SSn<sub>5</sub>Te<sub>4</sub> (Imm2) was studied in PET-MAD-S 1.6 (machine-learned potential), where its unit cell volume (20 atoms) equals 631.8 Å³. Within B3LYP, As<sub>12</sub>BeCd<sub>7</sub>P<sub>4</sub>PbSi<sub>7</sub> (P1) is found to have a unit cell volume (Z = 1) of 776.0 Å³. rock-salt niobium mononitride was studied in SevenNet-l3i5 (machine-learned potential), where its unit-cell volume (Z = 4) equals 88.29 Å³ and its volume per atom equals 11.04 Å³. Within MACE-MPA-0 (machine-learned potential), Mo<sub>2</sub>S<sub>8</sub>SnTi (C2/m) is found to have a cell volume V (24 atoms) of 495.1 Å³.